Calculated properties

## HgBr2 [Pbcn]
r2SCAN+rVV10 results
unit cell volume (Z = 4): 385.0 Å³

## MoSiC2 [P-4m2]
DFT-r2SCAN results
unit cell volume (4 atoms): 47.01 Å³

## BaAl2Si2 [Pnma]
MACE-MPA-0 (machine-learned potential) results
unit cell volume (Z = 4): 469.0 Å³

## TaMoN2 [P-6]
DFT (LDA) results
unit cell volume (Z = 3): 129.8 Å³

## CoPdAs [Pnma]
DFT (LDA) results
unit cell volume: 153.9 Å³
number of atoms in the cell: 12
volume per atom: 12.83 Å³

## Nb3GaN [Cmcm]
DFT-HSE06 results
unit cell volume: 286.7 Å³
number of formula units Z: 4

## CaMg14Bi [Amm2]
DFT-r2SCAN results
unit cell volume (Z = 2): 764.8 Å³

## CdSnSe2 [P-6m2]
MACE-MPA-0 (machine-learned potential) results
unit cell volume: 125.5 Å³
number of formula units Z: 1
volume per atom: 31.39 Å³

## HfAuSn [F-43m]
optB88-vdW results
unit cell volume: 275.1 Å³
number of atoms in the cell: 12

## ZrTa2C3 [P-3m1]
DFT-PBEsol results
unit cell volume: 68.79 Å³
number of atoms in the cell: 6
volume per atom: 11.46 Å³

## Pd6AlSe2 [I4mm]
DFT-r2SCAN results
unit cell volume: 305.3 Å³
number of formula units Z: 2

## Co6HfTaTiSi6 [Fmm2]
DFT-HSE06 results
unit cell volume: 752.8 Å³
number of formula units Z: 4

## Cu3PO4 (copper(I) phosphate) [P-43m]
DFT-PBEsol results
unit cell volume: 88.08 Å³
number of atoms in the cell: 8

## Zn2SSe [Ima2]
DFT-PBEsol results
unit cell volume: 665.2 Å³
number of formula units Z: 8

## NaNO2 (sodium nitrite) [C2]
GAM results
unit cell volume (8 atoms): 111.8 Å³
volume per atom: 13.98 Å³

## BaRuRhP2 [I-4m2]
DFT-PBEsol results
unit cell volume: 193.0 Å³
number of formula units Z: 2
volume per atom: 19.30 Å³